DFT results

BaAcS$_2$ (space group R$\bar{3}$m), (10$\bar{1}$7) slab / r2SCAN / E$_{surf}$: 0.65 J/m^2
Ni$_4$AlSi$_3$ (space group R3), (11$\bar{2}$3) slab, no spin / r2SCAN / E$_{surf}$: 1.25 J/m^2
BiRhTe (space group P213), (110) surface / r2SCAN / E$_{surf}$: 1.00 J/m^2
Ag$_2$InGaTe$_2$Se$_2$ (space group Pc), (001) slab / r2SCAN / E$_{surf}$: 0.28 J/m^2
CaHfSiO$_5$ (space group C2/c), (110) slab, outermost layer O, subsurface CaSiO, O and O / r2SCAN / E$_{surf}$: 1.48 J/m^2
CaRh$_2$P$_2$ (space group I4/mmm), (103) slab, outermost layer Rh, subsurface P / r2SCAN / E$_{surf}$: 0.83 J/m^2
Ca$_2$LaAg$_2$Ge$_2$ (space group R$\bar{3}$m), (11$\bar{2}$0) slab, 6.8 Å film / r2SCAN / E$_{surf}$: 0.93 J/m^2
MgGa$_2$GeN$_4$ (space group I$\bar{4}$2m), (101) slab, outermost layer a half layer of Mg, subsurface N / r2SCAN / E$_{surf}$: 2.57 J/m^2
NaBiSe$_2$ (space group R$\bar{3}$m), (10$\bar{1}$4) slab / r2SCAN+rVV10 / E$_{surf}$: 0.39 J/m^2
Ca$_2$Ir$_5$B$_4$ (space group Fmmm), (001) slab, outermost layer a half layer of Ir, subsurface Ca / r2SCAN / E$_{surf}$: 2.53 J/m^2
LiCr$_4$Se$_5$ (space group I4/m), (001) slab / r2SCAN+rVV10 / E$_{surf}$: 0.56 J/m^2
Li$_2$SiO$_3$ (space group Cmc2$_1$), (100) slab / r2SCAN / E$_{surf}$: 0.69 J/m^2
Mg$_2$Al$_2$Si$_6$C$_7$O$_3$ (space group P$\bar{3}$m1), (11$\bar{2}$1) slab / r2SCAN+rVV10 (remark: may be polar) / E$_{surf}$: 2.98 J/m^2
Ti$_6$Ge$_5$ (space group Ibam), (110) slab, outermost layer Ge, subsurface Ge and Ge / r2SCAN / E$_{surf}$: 1.74 J/m^2
RbSiH$_3$ (space group P2$_1$/m), (010) slab, 13.4 Å film / PET-OMAD-S (machine-learned potential) / E$_{surf}$: 0.16 J/m^2
LaBiO2I2 (space group P4mm), (113) surface / r2SCAN+D4 / E$_{surf}$: 0.49 J/m^2